First-principles data

We ran SevenNet-0 (machine-learned potential) on CaNiSb2 [P4/nmm] (remark: without LO-TO splitting) and found that its top optical phonon is 177 cm-1.
We ran r2SCAN on RuCu2Sr3O9 [P-3m1, trigonal] (remark: has imaginary modes; may be too low, without LO-TO splitting) and found that its highest phonon frequency is 721 cm-1.
When Cu2CdSnSe2Te2 [Fmm2] is calculated with r2SCAN+SOC, the energy of formation is -0.34 eV/atom.
We ran r2SCAN on Si(111) with a Ta2Si overlayer, with N segregation and found that its interface energy is 1.08 J/m².
When the amorphous Sn0.8Al0.2O1.9/4H-SiC interface is calculated with r2SCAN with hybrid band edges (remark: a learned potential made the glass), the hole barrier is 2.181 eV.
When MnZnAg2O4 [P2/m, monoclinic] is calculated with r2SCAN+U, the shear modulus is 40 GPa and the Young's modulus is 111 GPa.
When the Mg_i defect in MgMoO4·H2O [P-1, triclinic] is calculated with r2SCAN with HSE06 band edges (remark: further charges may be stable), the emission width at 300 K (hole capture at charge +1) is 0.73 eV.
When LaFeGe [P4/nmm] is calculated with r2SCAN, the states at the Fermi level is 0.66 per eV per atom.
When Hg3ZnTe4 [Amm2, orthorhombic] is calculated with HSE12s, the calculated smallest direct gap is 0.477 eV.
When Ga2GeTe [P-4m2, tetragonal] is calculated with r2SCAN+rVV10, the density is 5.40 g/cm³ and the cohesive energy is 3.37 eV/atom.
We ran HSE06 on Cu2Ca3O4F2 [I4/mmm, tetragonal] and found that its electronic permittivity is 3.78, its refractive index is 1.94, its birefringence is 0.301, its reflectance below the gap is 0.103 and its electronic polarisability is 15.5 Å³ per formula unit.
We ran r2SCAN on the V_O (q = 0) defect in Ir6Ba4O19 [I23, cubic] and found that its change of the net moment by a vacancy is 0.00 μB.
When IrNi2Mg8 [C2/m, monoclinic] is calculated with r2SCAN, the absorption of a small sphere in water (400 to 700 nm) is 15 μm²/μm³ and the absorption of a small sphere in water (700 to 1350 nm) is 5.2 μm²/μm³.
We ran LDA on BiSbF6 [Amm2] and found that its mean electron mass is 1.12 m_e.
When Na2ZnTiO4 [I-4] is calculated with r2SCAN, the distance to the next valence band is 0.10 eV.
We ran r2SCAN on BaLa2BeO5 [P21/c] and found that its gap slope with pressure is 12.1 meV/GPa, its calculated gap slope with log volume is -1.44 eV, its calculated least direct gap slope with log volume is -1.44 eV and its hydrostatic bulk modulus is 118 GPa.
We ran r2SCAN with spin–orbit coupling on BaBi2Ta2O9 (barium bismuth tantalate) [Cmc2_1, orthorhombic] and found that its valence spin splitting is 0.00 meV, its conduction spin splitting is 8 meV and its conduction spin splitting coefficient α is 0.27 eV Å.
When the Pb_Bi defect in BiB2O4F [P3_2, trigonal] is calculated with r2SCAN with HSE06 band edges, the transition level above valence band (0/-1) is 1.50 eV and the transition level below conduction band (0/-1) is 4.45 eV.
We ran r2SCAN on Ga2Ni2MgLa [P-3m1, trigonal] and found that its nearest neighbours (Ni–Ga) is 2.45 Å, its nearest neighbours (Mg–Ni) is 2.62 Å and its nearest neighbours (La–Ga) is 3.20 Å.
When BaCu2F8 [I-4] is calculated with r2SCAN, the bulk over shear modulus is 3.14, the longitudinal sound speed is 3.08 km/s, the transverse sound speed is 1.45 km/s, the mean sound speed is 1.64 km/s, the Debye temperature is 200 K and the minimum lattice thermal conductivity is 0.56 W/(m K).
We ran PET-OMat-S (machine-learned potential) on PuTa2Rh9 [P-3m1] and found that its energy of formation is -0.47 eV/atom.
We ran r2SCAN on Tm2CuS2O14Te2 [P-1, triclinic] (at 300 K) and found that its cubic forces at classical thermal displacements percent of harmonic is 13, its four phonon percent of heat carrying phonons scattering is 16 and its tunnelling percent of conductivity is 14.
We ran r2SCAN on In2AuBa6 [P2_1/c, monoclinic] and found that its energy of formation is -0.43 eV/atom.
When the Ag_i defect in amorphous Zr–Si–O (16.7 at.% Zr, 16.7 at.% Si and 66.7 at.% O) is calculated with HSE06 (remark: this method missed its lab check; a learned potential made the glass), the standard deviation over sites of the vertical level above valence band (charge +2 to +1) is 0.21 eV, the standard deviation over sites of the vertical level above valence band (charge 0 to +1) is 0.54 eV, the standard deviation over sites of the vertical level above valence band (charge 0 to -1) is 0.31 eV and the standard deviation over sites of the vertical level above valence band (charge -1 to 0) is 1.09 eV.
We ran r2SCAN+U on Fr2CeCuCl6 [Fm-3m] and found that its nearest neighbours (Cu–Cl) is 2.56 Å, its nearest neighbours (Ce–Cl) is 2.76 Å and its nearest neighbours (Fr–Cl) is 3.77 Å.
When the V_O defect in amorphous Ge–O (33.3 at.% Ge and 66.7 at.% O) is calculated with HSE06 (remark: this method failed its lab check; a learned potential made the glass), the standard deviation over sites of the transition level above valence band (+2/+1) is 0.58 eV, the standard deviation over sites of the transition level above valence band (+1/0) is 0.30 eV, the standard deviation over sites of the transition level above valence band (-1/-2) is 0.54 eV, the standard deviation over sites of the transition level above valence band (+2/0) is 0.30 eV and the standard deviation over sites of the transition level above valence band (0/-2) is 0.38 eV.
When V2TiSi2C5 [P3m1, trigonal] (on the lattice of TiNb2Si2C5) is calculated with r2SCAN (remark: without LO-TO splitting), the top optical phonon is 716 cm-1.
We ran PBEsol on the (010) surface of K2TlBr3 [Immm] (16.3 Å film) and found that its surface electron affinity is 1.84 eV.
When LiBr (lithium bromide) [P4_2/mnm, tetragonal] is calculated with HSE06, the calculated smallest direct gap is 6.212 eV. In the lab, LiBr (NaCl structure, Fm-3m) shows a band gap of 7.6 eV.
When CuSr2O2Br [R-3m, rhombohedral] is calculated with r2SCAN, the mean Bader charge (Sr) is 1.58 e, the mean Bader charge (Cu) is 0.42 e, the mean Bader charge (O) is -1.38 e and the mean Bader charge (Br) is -0.82 e.
When an ultrathin sheet of ZnCl2 (zinc dichloride) (+0.75% biaxial strain in its plane) is calculated with PBEsol+U, the lowest optical phonon at the zone centre (negative if imaginary) is 128.2 cm⁻¹.
When Zn5Y [P6/mmm, hexagonal] is calculated with r2SCAN, the vibrational free energy (50 K) is 26 meV/atom, the vibrational free energy (100 K) is 21 meV/atom, the vibrational free energy (200 K) is -1 meV/atom, the vibrational free energy (298 K) is -34 meV/atom, the vibrational free energy (600 K) is -180 meV/atom and the vibrational free energy (1000 K) is -433 meV/atom.